FeMg$_{2}$SbO$_{6}$ (R3) by r²SCAN+U → distance to the convex hull 16 meV/atom, density ρ 5.06 g/cm³, DFT+SOC formation energy -2.259 eV/atom
ZnSr$_{2}$H$_{6}$ (P$\bar{3}$m1) by DFT-PBEsol → hole effective mass (harmonic mean over directions) 0.341 m_e, polycrystalline shear modulus in the Voigt-Reuss-Hill approximation 41.63 GPa, aggregate Young's modulus Y (VRH) 99.21 GPa, elastic stiffness coefficient c$_{11}$ 117.8 GPa, elastic stiffness coefficient c$_{12}$ 26.62 GPa
Li5SbO4 (P21/m) by DFT-r2SCAN → effective mass m$_{n}$* for electrons 5° away from the c axis 0.77 m_e, electron mass parallel to the b-axis 1.4 m_e, m$_{e}$* at 5° from the (100) plane normal 1.7 m_e
SnCu$_{2}$SeS$_{2}$ (Cmc2$_{1}$), electrons in the conduction band by HSE06+SOC → peak τ-scaled power factor σS²/τ at room temperature 4.9 ×10¹⁰ W/(m K² s), peak τ-scaled power factor σS²/τ at 600 K 17 ×10¹⁰ W/(m K² s), peak τ-scaled power factor σS²/τ at 900 K 28 ×10¹⁰ W/(m K² s)